AgSrSbSe3 (space group P2_1/m, no. 11)
functional: r2SCAN+rVV10 shifted to the HSE06 gap
n (E ∥ a, λ = 589 nm): 3.72
refractive index n for 589 nm light polarised normal to (001): 3.83
refractive index n along [010] at λ = 589 nm: 4.25

NpLa2TlO8 (space group P2/m, no. 10)
functional: r2SCAN shifted to the HSE06 gap
principal index of refraction at λ = 589 nm with vibration direction 40° from c: 2.29
refractive index n along [010] at λ = 589 nm: 2.38
589 nm refractive index along an indicatrix axis inclined at 47° to a: 2.51

SnSc2MnO6 (space group R3, no. 146)
functional: r2SCAN+U shifted to the HSE06 gap
RI at 589 nm (polarization ⊥ c): 2.06
refractive index nc at 589 nm: 2.01

C4H2Cl2N2 (space group P2_1/c, no. 14)
functional: r2SCAN+rVV10 shifted to the HSE06 gap
principal index of refraction at λ = 589 nm with vibration direction 23° from c: 1.53
refractive index n along [010] at λ = 589 nm: 1.90
589 nm refractive index along an indicatrix axis inclined at 24° to a: 2.00

NpAcCs2Se4 (space group P2/m, no. 10)
functional: r2SCAN+rVV10 shifted to the HSE06 gap
refractive index n for 589 nm light polarised normal to (001): 2.21
n (E ∥ a, λ = 589 nm): 2.49
refractive index n along [010] at λ = 589 nm: 2.59

HfHg3Se2Cl6 (space group P2_1/c, no. 14)
functional: r2SCAN+rVV10 shifted to the HSE06 gap
refractive index at 589 nm nearly normal to the bc plane: 2.20
principal index of refraction at λ = 589 nm with vibration direction 8° from c: 2.31
refractive index n along [010] at λ = 589 nm: 2.33

Bi4Sc2Ba3 (space group C2/m, no. 12)
functional: r2SCAN shifted to the HSE06 gap with spin–orbit coupling
principal index of refraction at λ = 589 nm with vibration direction 27° from c: 3.08
589 nm refractive index along an indicatrix axis inclined at 59° to a: 3.23
refractive index n along [010] at λ = 589 nm: 3.63

TaAlBaO5 (space group C2/c, no. 15)
functional: r2SCAN shifted to the HSE06 gap
589 nm refractive index along an indicatrix axis inclined at 8° to a: 1.92
refractive index n along [010] at λ = 589 nm: 1.94
principal refractive index at 589 nm (axis nearly normal to the ab plane): 1.96